Task: estimate the r2SCAN+U result for monoclinic Na2V(CO3)(PO4) (space group P21).
Answer: me* 8.90 m0

Q: What does DFT (r2SCAN) give for Y6N3SeS2 (space group C2/m)?
A: The bulk modulus B0 is 122 GPa.

Q: What does DFT (r2SCAN) give for Gd2IrAl4Ge2 (space group I4/mmm)?
A: The N(EF) with SOC is 0.21 per eV per atom.

Task: estimate the DFT (r2SCAN) result for tetragonal Ag3BiS4 (space group I-42m) (on the lattice of Ag3BiSe4).
Answer: lowest Γ-point phonon frequency excluding acoustic modes (imaginary reported as negative) 36.63 1/cm

Q: What does DFT (r2SCAN) give for orthorhombic calcium monosilicide (CaSi) (space group P212121)?
A: The distance to the convex hull is 84 meV atom⁻¹, the cohesive energy Ec is 3.90 eV per atom and the theoretical density is 2.40 g/cm3.
Experimentally, CaSi (phase not stated) has a density of 2.39 g/cm³ (orthorhombic).

Q: What does HSE06+SOC give for anti-Ruddlesden-Popper Ca4Sb2O?
A: The intrinsic a-axis thermopower at 900 K is -246 μV/K and the thermoelectric power of the undoped crystal parallel to the c axis at 900 K is 326 μV/K.

Task: estimate the DFT (r2SCAN) result for TiMo2AlC2 MAX phase.
Answer: small-sphere absorption in water over the 400–700 nm range 11 μm²/μm³ and small-sphere absorption in water over the 700–1350 nm range 5.2 μm²/μm³

Task: estimate the r2SCAN-L result for ThSi2-type barium digermanide.
Answer: enthalpy of formation -0.56 eV per atom

Task: estimate the HISS result for cubic V6SnSb (space group Pm-3) (remark: doubtful: the cells may be in different spin or electronic states, so their differences needn't come from the stated change).
Answer: mean density of states in a window of roughly ±0.2 eV centred on EF 0.451 states/eV per atom

Q: What does MS-B86bl give for tetragonal MgCuSTe (space group P4/mmm) (at 1.5 GPa)?
A: The average volume per atom is 19.6 Å^3/atom.

Task: estimate the HSE06+SOC result for cubic PtHg4 (space group Im-3m).
Answer: equilibrium electron-hole pair density of the undoped crystal at 300 K 5.6e+20 cm⁻³, equilibrium electron-hole pair density of the undoped crystal at 600 K 5.8e+20 cm⁻³ and equilibrium electron-hole pair density of the undoped crystal at 900 K 6.3e+20 cm⁻³

Task: estimate the DFT (r2SCAN) result for a (332)-oriented tetragonal Nb4CoSi surface (space group P4/mcc) (no spin).
Answer: workfunction 4.24 eV

Task: estimate the DFT (r2SCAN) result for orthorhombic TiRhAu (space group Cmcm).
Answer: EFG Vzz (Ti) 0.29 ×10²¹ V/m², absolute value of the nuclear quadrupole coupling constant of titanium 1.73 MHz, highest ν_NQR(Ti) 0.364 MHz, EFG Vzz (Rh) -2.06 ×10²¹ V/m² and electric field gradient asymmetry η at the rhodium nucleus 0.64

Q: What does DFT (r2SCAN) give for Ag4ZrTe3S (space group Cm)?
A: The lowest Γ-point phonon frequency excluding acoustic modes (imaginary reported as negative) is 33.05 1/cm.

Q: What does PET-MAD-S 1.6 (machine-learned potential) give for tetragonal Y3PdAg2 (space group P4/mmm) (at 1.5 GPa)?
A: The lowest Γ-point phonon frequency excluding acoustic modes (imaginary reported as negative) is 57.54 1/cm.

Q: What does r2SCAN+rVV10 give for AlB2-type ThNi2(0001) grown on zinc-blende BeTe(111)B, lattice match 2?
A: The closest atomic contact across the interface is 2.14 Å and the interfacial dipole is -0.756 eV.

Task: estimate the DFT (r2SCAN) result for triclinic RbAu(SO4)2 (space group P-1) (at 300 K).
Answer: lattice thermal conductivity along the b axis 0.68 W/(m K) and c-axis phonon thermal conductivity kph 0.86 W/(m K)

Task: estimate the DFT (r2SCAN) result for cubic Er3Ru4Ge13 (space group Pm-3n).
Answer: G 61.1 GPa, E-modulus 157 GPa, Poisson's coefficient ν 0.29, theoretical density 8.55 g/cm3, hydrostatic bulk modulus 122 GPa and universal elastic anisotropy index 0.05

Task: estimate the r2SCAN with HSE06 band edges result for a germanium-site vacancy in tetragonal ZnBeGe2N4 (space group I-4) (site 2d at 0 0.5 0.75, in equilibrium with the phases into which the crystal would decompose) (remark: further charges may be stable).
Answer: defect formation enthalpy with the Fermi energy at midgap 7.17 eV

Q: What does DFT (r2SCAN) give for cubic Ag3PSe4 (space group P-43n)?
A: The number of electrons in occupied 4d states per Ag atom is 9.9, the barycentre of the filled part of the Ag 4d band referenced to the valence band edge Ev is -3.89 eV, the number of electrons in occupied 3p states per P atom is 3.0, the number of electrons in occupied 4p states per Se atom is 4.6 and the barycentre of the filled part of the Se 4p band referenced to the valence band edge Ev is -3.55 eV.

Task: estimate the HSE06+SOC result for monoclinic ordered HfSe1.5S1.5 (space group Pm).
Answer: intrinsic thermopower at 900 K -94 μV/K

Q: What does DFT (r2SCAN) give for tetragonal V5TcSi2 (space group P-4m2)?
A: The interband imaginary permittivity ε″ at 0.5 eV is 87, the interband imaginary permittivity ε″ at 0.75 eV is 66, the interband imaginary permittivity ε″ at 1 eV is 60, the interband imaginary permittivity ε″ at 1.25 eV is 48, the interband imaginary permittivity ε″ at 1.5 eV is 38 and the interband imaginary permittivity ε″ at 2 eV is 33.

Task: estimate the DFT (r2SCAN) result for Si2BAs (space group I-42d).
Answer: G 96 GPa and E-modulus 224 GPa

Q: What does Boltzmann equation in r2SCAN+rVV10 give for rhombohedral ordered In0.5Ga0.5S (space group R3m) (temperature: 300)?
A: The mean phonon thermal conductivity κph at 300 K calculated using r2SCAN with van der Waals corrections is 15.1 W/(m K), the smallest principal value of the lattice thermal conductivity tensor at 300 K from the Boltzmann transport equation with r²SCAN is 1.80 W/(m K), the ratio of maximum to minimum directional lattice thermal conductivity at 300 K from the Boltzmann transport equation with the r2SCAN functional is 12.05, the r2SCAN BTE mode-averaged phonon linewidth normalized by frequency at 300 K is 0.61 % and the r2SCAN BTE coherent share of κ_lat at 300 K is 0.25 %.